GFN1-xTB (tight binding) predicts that PbGe5C6 (P3m1) has a unit cell volume (12 atoms) of 157.6 Å³ and a volume per atom of 13.13 Å³. LDA gives Mg₃BeN₂O (P4/mmm) a unit-cell volume (Z = 1) of 69.38 Å³. r²SCAN predicts that Al₉O₁₄ (C2/m) has a unit cell volume of 445.3 Å³ and a number of atoms in the cell of 46. r2SCAN0 gives ferroelectric lithium metatantalate (R3c) a unit cell volume (hexagonal axes) of 309.9 Å³ and a number of atoms in the cell of 30.